Simulation summary

When IrMg4Ge (space group C2/c, #15) is calculated with r2SCAN, the formation energy is -0.24 eV per atom. When C22H24La2O16 (space group P-1, #2) is calculated with r²SCAN+rVV10, the electron effective mass is 11.00 electron masses. We ran r2SCAN on the (150) Ga3Pd4Ca2 surface (space group Cmce, #64) and found that its surface energy is 1.09 J/m². When the Al vacancy in AlMg2AgSe4 (space group I-42m, #121) is calculated with HSE06 (remark: further charges may be stable), the transition level above valence band (+1/0) is 1.31 eV, the transition level below conduction band (+1/0) is 1.59 eV, the transition level above valence band (-2/-3) is 2.17 eV and the transition level below conduction band (-2/-3) is 0.73 eV.